Computed values

RhTe6Cl3 (space group R-3c); r2SCAN+rVV10; incompressibility: 25 GPa
LuInO₃ (space group No. 62); r2SCAN meta-GGA; incompressibility: 166 GPa
Pd₂VSe₄ (space group No. 55); r2SCAN meta-GGA; incompressibility: 61 GPa
YMn₂SnSi (space group No. 63); SevenNet-l3i5 (machine-learned potential); incompressibility: 96 GPa
C₈H₂O₃Br₂ (space group No. 2); r2SCAN+rVV10; incompressibility: 13 GPa
Y5TeSe4 (space group C2/m); r2SCAN+rVV10; incompressibility: 82 GPa
W₂RuPt (space group No. 139); SevenNet-l3i5 (machine-learned potential); incompressibility: 305 GPa
SmHO (space group No. 129); r2SCAN meta-GGA; incompressibility: 120 GPa
CaAu₂In (space group No. 123); PET-OMAD-S (machine-learned potential); incompressibility: 70 GPa
Ca₂In₃Bi₃ (space group No. 47); r2SCAN+rVV10; incompressibility: 44 GPa
Fe₃TiSb₂(PO₄)₆ (space group No. 1); r2SCAN+U; incompressibility: 61 GPa
WSb2O6 (space group P-1); r2SCAN meta-GGA; incompressibility: 54 GPa
Sc3Os2IrGe2B (space group Amm2); r2SCAN meta-GGA; incompressibility: 183 GPa
NaTi(CN₂)₂ (space group No. 166); r2SCAN meta-GGA; incompressibility: 83 GPa
Nb₂TiGeC₄ (space group No. 156); GGA-PBEsol; incompressibility: 181 GPa
ScNiIrGa (space group No. 119); r2SCAN meta-GGA; incompressibility: 174 GPa